Crystal & Symmetry & Method & Result \\
\hline
Sr2Cu3Si5 & Ibam & r2SCAN meta-GGA & imaginary dielectric function ε2 (interband only) at 0.5 eV 85; imaginary dielectric function ε2 (interband only) at 0.75 eV 47; imaginary dielectric function ε2 (interband only) at 1 eV 27; imaginary dielectric function ε2 (interband only) at 1.25 eV 17; imaginary dielectric function ε2 (interband only) at 1.5 eV 14; imaginary dielectric function ε2 (interband only) at 2 eV 19 \\
Sc₂NiS & Cmcm & r2SCAN meta-GGA & imaginary dielectric function ε2 (interband only) at 3 eV 9.4; imaginary dielectric function ε2 (interband only) at 5 eV 5.9 \\
Ba₂YS₃ & C2/m & r2SCAN+rVV10 & imaginary dielectric function ε2 (interband only) at 0.5 eV 7.4; imaginary dielectric function ε2 (interband only) at 0.75 eV 2.1; imaginary dielectric function ε2 (interband only) at 1 eV 1.2; imaginary dielectric function ε2 (interband only) at 1.25 eV 0.73; imaginary dielectric function ε2 (interband only) at 1.5 eV 0.41; imaginary dielectric function ε2 (interband only) at 2 eV 0.22 \\
Ba3SnSb2O9 & P-3m1 & r2SCAN meta-GGA & imaginary dielectric function ε2 (interband only) at 3 eV 0.28; imaginary dielectric function ε2 (interband only) at 5 eV 0.91 \\